Simulation summary

Q: What does r²SCAN give for Sr₃GeSe (space group Pnma)?
A: The cell volume is 710.6 Å³ and the number of atoms in the cell is 20.

Q: What does EAM (force field) give for Pd₂Pt₂Mo (space group C2/m)?
A: The cell volume (Z = 2) is 151.6 Å³.

Task: estimate the GGA-PBEsol result for ordered Zr₀.₅Ti₀.₅S₂ (space group C2/m).
Answer: cell volume 505.5 Å³, number of atoms in the cell 24 and volume per atom 21.06 Å³

Q: What does GGA-PBEsol give for Ti₂NaN₃ (space group P3̄m1)?
A: The cell volume is 62.70 Å³, the number of formula units Z is 1 and the volume per atom is 10.45 Å³.

Task: estimate the r²SCAN result for NbCoLiSe₄ (space group P3m1).
Answer: cell volume (Z = 1) 134.2 Å³ and volume per atom 19.17 Å³

Task: estimate the SevenNet-0 (machine-learned potential) result for BiGa₂AgTe₂ (space group I4̄m2).
Answer: cell volume 392.7 Å³ and number of formula units Z 2

Task: estimate the GGA-PBEsol result for Ga₄In₃AlAs₆Sb₂ (space group Pm).
Answer: cell volume 420.0 Å³, number of formula units Z 1 and volume per atom 26.25 Å³

Q: What does GFN1-xTB (tight binding) give for ordered W₀.₂₅Mo₀.₇₅S₂ (space group Imm2) (remark: doubtful: it relaxed to a cell whose proportions differ from the given one's by over 8%)?
A: The cell volume (24 atoms) is 421.8 Å³ and the volume per atom is 17.57 Å³.

Task: estimate the rev-vdW-DF2 result for Y₂Sb₂B₃N₃Te₆ (space group P3).
Answer: cell volume (Z = 1) 401.6 Å³

Task: estimate the GGA-PBEsol result for Rh4NiPt3Ge4 (space group P-43m).
Answer: cell volume 184.0 Å³ and number of formula units Z 1

Task: estimate the r²SCAN result for MgHf2WC4 (space group R3m).
Answer: cell volume (hexagonal axes, Z = 3) 283.7 Å³

Task: estimate the HSE result for ordered BeTe₀.₅Se₀.₅ (space group P4̄m2).
Answer: cell volume (4 atoms) 78.48 Å³

Task: estimate the r²SCAN result for Ga₂Cu₄La₃ (space group C2/m).
Answer: cell volume (Z = 2) 376.0 Å³

Task: estimate the MACE-MPA-0 (machine-learned potential) result for PtRhVTi (space group Pmmm).
Answer: cell volume (Z = 1) 58.70 Å³ and volume per atom 14.67 Å³

Task: estimate the rVV10 result for cubic Hf₃N₄.
Answer: cell volume (28 atoms) 312.2 Å³

Q: What does HSE give for Al₄Ir₅Nb (space group P4/mmm)?
A: The cell volume (10 atoms) is 137.5 Å³.

Task: estimate the GGA-PBEsol result for SnIn₂ZnO₆ (space group R3).
Answer: cell volume (hexagonal axes, Z = 3) 362.9 Å³ and volume per atom 12.10 Å³

Task: estimate the r²SCAN result for AcNpO₆H₂ (space group P1̄).
Answer: cell volume (10 atoms) 138.0 Å³

Task: estimate the HSE result for Cd₂AuAg₃O₈ (space group P1̄).
Answer: cell volume (14 atoms) 175.3 Å³ and volume per atom 12.52 Å³

Q: What does PET-OMAD-S (machine-learned potential) give for TiW7 (space group Cmmm)?
A: The cell volume (Z = 2) is 251.2 Å³.

Q: What does r2SCAN+rVV10 give for Pb₃Na₂Br₈ (space group C2/m)?
A: The cell volume (26 atoms) is 873.3 Å³.

Task: estimate the r2SCAN+rVV10 result for MnV₄ (space group I4/m).
Answer: cell volume 124.7 Å³, number of formula units Z 2 and volume per atom 12.47 Å³

Q: What does GGA-PBEsol give for Bi₂Au₃K₃ (space group P6̄m2)?
A: The cell volume is 230.8 Å³, the number of atoms in the cell is 8 and the volume per atom is 28.85 Å³.

Q: What does GGA-PBEsol give for Ca2IrAgC (space group P4/mmm)?
A: The cell volume (Z = 1) is 98.00 Å³ and the volume per atom is 19.60 Å³.